r2SCAN linear response, Monte Carlo run on tetragonal KCoO₂ in I4̄2d, transition: Néel finished: antiferromagnetic ordering temperature T_N from linear-response exchange parameters = 792 K
r2SCAN linear response, Monte Carlo run on monoclinic Co₂O(PO₄) in C2/c, transition: Néel finished: antiferromagnetic ordering temperature T_N from linear-response exchange parameters = 488 K
r2SCAN linear response, Monte Carlo run on SrReO3 in Pnma finished: antiferromagnetic ordering temperature T_N from linear-response exchange parameters = 1073 K
PBE linear response, Monte Carlo run on Ca2MgFeSn2 in P4/nmm, transition: Néel finished: antiferromagnetic ordering temperature T_N from linear-response exchange parameters = 143 K